Simulation summary

Task: estimate the r2SCAN meta-GGA result for KTl2AlF6 (#225) (remark: elastically unstable).
Answer: elastic constant C11 95.4 GPa, elastic constant C12 25.1 GPa and elastic constant C44 -1.8 GPa

Q: What does r2SCAN meta-GGA give for Zr5Pd (#123)?
A: The elastic constant C11 is 168 GPa, the elastic constant C12 is 61.6 GPa, the elastic constant C13 is 93.7 GPa, the elastic constant C33 is 109 GPa, the elastic constant C44 is 59.8 GPa and the elastic constant C66 is 31.2 GPa.

Q: What does r2SCAN meta-GGA give for Ag2Nb4O7(SeO3)4 (P-1)?
A: The elastic constant C44 is 24.3 GPa, the elastic constant C55 is 30.9 GPa, the elastic constant C66 is 32.7 GPa, the elastic constant C14 is -2.1 GPa, the elastic constant C15 is 0.5 GPa and the elastic constant C16 is 9.8 GPa.

Q: What does r2SCAN meta-GGA give for Sc4In5Al2 (#10)?
A: The elastic constant C44 is 61.0 GPa, the elastic constant C55 is 40.0 GPa, the elastic constant C66 is 61.8 GPa, the elastic constant C15 is -6.1 GPa, the elastic constant C25 is 2.0 GPa and the elastic constant C35 is 5.1 GPa.

Task: estimate the r²SCAN+rVV10 result for BiIn3Se6 (#11).
Answer: elastic constant C11 32.5 GPa, elastic constant C12 14.1 GPa, elastic constant C13 19.9 GPa, elastic constant C22 86.1 GPa, elastic constant C23 26.9 GPa and elastic constant C33 95.1 GPa

Task: estimate the r²SCAN+rVV10 and r²SCAN result for CaGeTe2 (Pm).
Answer: elastic constant C44 10.7 GPa, elastic constant C55 10.3 GPa, elastic constant C66 35.2 GPa, elastic constant C15 1.2 GPa, elastic constant C25 1.0 GPa and elastic constant C35 -0.6 GPa

Q: What does r²SCAN+rVV10 give for BaSrRhIn (#160) (remark: elastically unstable)?
A: The elastic constant C11 is 42.3 GPa, the elastic constant C12 is 46.0 GPa, the elastic constant C13 is 9.7 GPa, the elastic constant C33 is 21.4 GPa, the elastic constant C44 is 3.8 GPa and the elastic constant C14 is 1.8 GPa.

Task: estimate the r2SCAN meta-GGA result for Y10Sn3Sb3 (#189).
Answer: elastic constant C11 140 GPa, elastic constant C12 51.2 GPa, elastic constant C13 31.4 GPa, elastic constant C33 112 GPa and elastic constant C44 43.5 GPa

Q: What does r2SCAN meta-GGA give for Ca2Pt2Ag (Immm)?
A: The elastic constant C44 is 23.2 GPa, the elastic constant C55 is 26.1 GPa and the elastic constant C66 is 39.1 GPa.

Task: estimate the r2SCAN meta-GGA result for Y4NiIn (#216).
Answer: elastic constant C11 87.2 GPa, elastic constant C12 47.0 GPa and elastic constant C44 29.1 GPa

Q: What does r2SCAN meta-GGA give for Sc6SbP3S2 (C2/m)?
A: The elastic constant C11 is 199 GPa, the elastic constant C12 is 38.0 GPa, the elastic constant C13 is 42.0 GPa, the elastic constant C22 is 175 GPa, the elastic constant C23 is 71.4 GPa and the elastic constant C33 is 172 GPa.

Task: estimate the r2SCAN meta-GGA result for MnAu8In2 (#71).
Answer: elastic constant C44 29.2 GPa, elastic constant C55 21.5 GPa and elastic constant C66 26.9 GPa

Task: estimate the r2SCAN meta-GGA result for La8Ir3Pt2 (#2).
Answer: elastic constant C11 82.0 GPa, elastic constant C12 29.2 GPa, elastic constant C13 45.2 GPa, elastic constant C22 55.2 GPa, elastic constant C23 33.6 GPa and elastic constant C33 87.0 GPa

Task: estimate the r²SCAN+U result for Mn3O5F (P-1).
Answer: elastic constant C11 313 GPa, elastic constant C12 155 GPa, elastic constant C13 146 GPa, elastic constant C22 294 GPa, elastic constant C23 134 GPa and elastic constant C33 388 GPa

Task: estimate the r2SCAN meta-GGA result for Zr4AsSe5 (#12).
Answer: elastic constant C11 156 GPa, elastic constant C12 30.4 GPa, elastic constant C13 18.9 GPa, elastic constant C22 139 GPa, elastic constant C23 51.8 GPa and elastic constant C33 104 GPa

Q: What does r2SCAN meta-GGA give for BaY4Ag5 (#123)?
A: The elastic constant C11 is 82.7 GPa, the elastic constant C12 is 46.3 GPa, the elastic constant C13 is 45.1 GPa, the elastic constant C33 is 90.9 GPa, the elastic constant C44 is 24.1 GPa and the elastic constant C66 is 31.6 GPa.